Simulation summary

MnTa2Se6 (manganese tantalum selenide) (C2/m), (40-1) slab, Se termination above Ta by r2SCAN+rVV10 => average surface stress (f_xx + f_yy)/2 (positive in tension) -0.4 N/m
SrZn2Sb2 (P-3m1), Sr on Zn's site, in the growth that favours it most by r2SCAN+rVV10 with HSE06 band edges => formation energy for E_F in the middle of the band gap 1.70 eV
Sr3Ni2Zn4 intermetallic (C2/m) by r2SCAN => reflectance at 450 nm 58 %, reflectance at 550 nm 60 %, reflectance at 633 nm 61 %, reflectance at 650 nm 61 %
RbAlTe2 (rubidium aluminum telluride) (I4/mcm) by r2SCAN+rVV10 => ab-plane hole mass 0.70 m_0, hole mass parallel to the c-axis 1.0 m_0